Computed values

* TaNb₂W₂Mo (Cmmm): DFT-PBEsol unit cell volume 196.7 Å³, number of formula units Z 2
* α-sodium trioxovanadate(V): DFT-HSE06 volume of the conventional unit cell (40 atoms) 571.6 Å³
* Co5Al6 (Immm): DFT-PBEsol unit cell volume 266.3 Å³, number of atoms in the cell 22
* Zr₂MoGe₂ (P4/mbm): r²SCAN+D3(BJ)-ATM volume of the conventional unit cell 177.0 Å³, number of atoms in the cell 10